Computed values

Task: estimate the HSE06 result for the (110) surface of chalcopyrite ZnSnN2 (I-42d) (8.4 Å film).
Answer: mean NN distance 1.999 angstrom, z_max − z_min of the slab's atomic positions 6.913 angstrom and shortest interatomic distance 1.908 angstrom

Q: What does PBEsol give for CrIr6Mo (No. 123) (under uniaxial strain of -4.5% in the [100] direction, other dimensions fixed)?
A: The mean NN distance is 2.570 angstrom, the minimum first-shell distance around Mo is 2.579 angstrom and the maximum distance from Mo to its first-shell neighbors is 2.700 angstrom.

Task: estimate the r2SCAN result for CuInPd4(110) surface (No. 12) (10.4 Å thick film).
Answer: mean NN distance 2.663 angstrom, z_max − z_min of the slab's atomic positions 9.102 angstrom and shortest interatomic distance 2.625 angstrom

Task: estimate the r2SCAN result for Sb2GaP2As (Imm2) (on the lattice of In2GaP2As).
Answer: mean NN distance 2.464 angstrom and average distance from the Sb site to its 4 nearest neighbors 2.619 angstrom

Task: estimate the PBEsol result for MgS6Zn5 (No. 21) (using the MgCd5S6 cell parameters).
Answer: mean NN distance 2.500 angstrom and average distance from the Zn site to its 4 nearest neighbors 2.495 angstrom

Q: What does PBEsol give for Li2Na2NpO5(010) surface (No. 8) (9.0 Å thick film)?
A: The mean NN distance is 2.061 angstrom, the z_max − z_min of the slab's atomic positions is 6.990 angstrom and the shortest interatomic distance is 1.932 angstrom.

Task: estimate the r2SCAN result for CdHgSe4Sn2 (No. 10) (using the Sn2CdHgS4 cell parameters).
Answer: mean NN distance 2.887 angstrom and average distance from the Se site to its 3 nearest neighbors 2.677 angstrom

Task: estimate the HSE06 result for AlMg2NaSe4(100) surface (No. 121) (6.3 Å thick film).
Answer: mean NN distance 2.481 angstrom, z_max − z_min of the slab's atomic positions 5.865 angstrom and shortest interatomic distance 2.327 angstrom

Q: What does HSE06 give for GeHfO8Si2(100) surface (No. 35) (9.2 Å thick film)?
A: The mean NN distance is 1.776 angstrom, the z_max − z_min of the slab's atomic positions is 8.552 angstrom and the shortest interatomic distance is 1.665 angstrom.

Task: estimate the r2SCAN result for CdSe2Sn (No. 156) (using the PbCdSe2 cell parameters).
Answer: mean NN distance 2.751 angstrom and average distance from the Sn site to its 4 nearest neighbors 2.942 angstrom

Task: estimate the HSE06 result for Cu2ZnSiS4 (Pmn21) (+1.5% uniaxial strain along [001], other dimensions held).
Answer: mean NN distance 2.213 angstrom, minimum first-shell distance around Zn 2.342 angstrom and maximum distance from Zn to its first-shell neighbors 2.393 angstrom

Task: estimate the HSE06 result for AsLi3O4 (No. 218) (+3% biaxial (001) strain at constant perpendicular cell length).
Answer: mean NN distance 1.841 angstrom, minimum first-shell distance around As 1.701 angstrom and maximum distance from As to its first-shell neighbors 1.701 angstrom

Task: estimate the r2SCAN result for Pd4VW(110) surface (No. 123) (7.7 Å thick film).
Answer: mean NN distance 2.565 angstrom, z_max − z_min of the slab's atomic positions 5.983 angstrom and shortest interatomic distance 2.440 angstrom

Task: estimate the r2SCAN result for a 2D slab of Br2Cd (+2% in-plane uniaxial strain perpendicular to the shortest lattice vector).
Answer: mean NN distance 2.791 angstrom, thickness between the outermost atoms 3.110 angstrom, minimum first-shell distance around Cd 2.791 angstrom, maximum distance from Cd to its first-shell neighbors 2.827 angstrom and resulting in-plane strain in the transverse direction -0.636 %

Q: What does r2SCAN give for GaNb6Sn (No. 200) (using the Nb6GaGe cell parameters)?
A: The mean NN distance is 2.593 angstrom and the average distance from the Sn site to its 12 nearest neighbors is 2.898 angstrom.

Task: estimate the r2SCAN result for AsB4P2Sb(11-20) surface (No. 160) (8.4 Å thick film).
Answer: mean NN distance 1.995 angstrom, z_max − z_min of the slab's atomic positions 7.912 angstrom and shortest interatomic distance 1.905 angstrom

Task: estimate the r2SCAN result for MgPd4Sn2Y(10-10) surface (No. 166) (4.0 Å thick film).
Answer: mean NN distance 2.653 angstrom, z_max − z_min of the slab's atomic positions 3.084 angstrom and shortest interatomic distance 2.499 angstrom

Task: estimate the r2SCAN result for RbKCa2P2 (P4mm) (on the lattice of RbKCa2As2).
Answer: mean NN distance 3.102 angstrom and average distance from the P site to its 4 nearest neighbors 2.922 angstrom

Task: estimate the r2SCAN result for AgCu8(10-11) surface (No. 148) (15.1 Å thick film).
Answer: mean NN distance 2.494 angstrom, z_max − z_min of the slab's atomic positions 14.38 angstrom and shortest interatomic distance 2.391 angstrom

Q: What does r2SCAN give for CuP4(010) surface (No. 14) (9.7 Å thick film)?
A: The mean NN distance is 2.224 angstrom, the z_max − z_min of the slab's atomic positions is 8.887 angstrom and the shortest interatomic distance is 2.144 angstrom.

Q: What does r2SCAN give for AgCu2Sb2Sr(10-10) surface (No. 164) (7.6 Å thick film)?
A: The mean NN distance is 2.633 angstrom, the z_max − z_min of the slab's atomic positions is 7.191 angstrom and the shortest interatomic distance is 2.454 angstrom.

Task: estimate the r2SCAN result for Al5Co2IrNi2(110) surface (No. 99) (4.1 Å thick film).
Answer: mean NN distance 2.455 angstrom, z_max − z_min of the slab's atomic positions 2.377 angstrom and shortest interatomic distance 2.425 angstrom

Task: estimate the r2SCAN result for Sn2Ta(101) surface (No. 140) (4.3 Å thick film) (remark: doubtful: the cells may differ in a second way, such as a distortion that only some of them made, so their differences needn't come from the stated change).
Answer: mean NN distance 2.706 angstrom, z_max − z_min of the slab's atomic positions 2.633 angstrom and shortest interatomic distance 2.554 angstrom

Q: What does PBEsol give for CuW (No. 51) (using the WIr cell parameters)?
A: The mean NN distance is 2.665 angstrom and the average distance from the Cu site to its 12 nearest neighbors is 2.748 angstrom.

Task: estimate the r2SCAN result for OsRh8Ru (No. 10) (-3% biaxial (100) strain at constant perpendicular cell length).
Answer: mean NN distance 2.601 angstrom, minimum first-shell distance around Os 2.601 angstrom and maximum distance from Os to its first-shell neighbors 2.664 angstrom

Task: estimate the PBEsol result for a thin film exposing the (11-20) face of FGeSr (≈8-Å-thick layer with the outermost Ge substituted by Pb, indices in the ordered crystal's lattice basis).
Answer: mean NN distance 2.487 angstrom, thickness between the outermost atoms 7.362 angstrom and nearest-neighbour distance from a substitution site to the rest of the slab 2.789 angstrom

Task: estimate the PBEsol result for a thin film exposing the (11-20) face of AgPt2 (~12 Å thick ({110} of the parent cubic lattice), outermost Ag replaced by Au).
Answer: mean NN distance 2.694 angstrom, thickness between the outermost atoms 11.17 angstrom and nearest-neighbour distance from a substitution site to the rest of the slab 2.725 angstrom

Q: What does r2SCAN give for AlBP2 (No. 156) (under uniaxial strain of +1.5% in the [1-100] direction, other dimensions fixed)?
A: The mean NN distance is 2.093 angstrom, the minimum first-shell distance around Al is 2.268 angstrom and the maximum distance from Al to its first-shell neighbors is 2.379 angstrom.

Task: estimate the r2SCAN result for Ca2PdRh3 (No. 166) (using the Ca2Rh3Ni cell parameters).
Answer: mean NN distance 2.726 angstrom and average distance from the Pd site to its 6 nearest neighbors 2.582 angstrom

Task: estimate the HSE06 result for hexagonal CdTe (+3.6% shear deformation between [11-20] and [1-100]).
Answer: mean NN distance 2.834 angstrom, minimum first-shell distance around Te 2.834 angstrom and maximum distance from Te to its first-shell neighbors 2.850 angstrom

Task: estimate the r2SCAN result for N5Ti6(110) surface (No. 12) (12.8 Å thick film).
Answer: mean NN distance 2.004 angstrom, z_max − z_min of the slab's atomic positions 11.84 angstrom and shortest interatomic distance 1.914 angstrom

Task: estimate the r2SCAN result for FeMgPtRh(110) surface (No. 216) (4.3 Å thick film).
Answer: mean NN distance 2.548 angstrom, z_max − z_min of the slab's atomic positions 2.873 angstrom and shortest interatomic distance 2.475 angstrom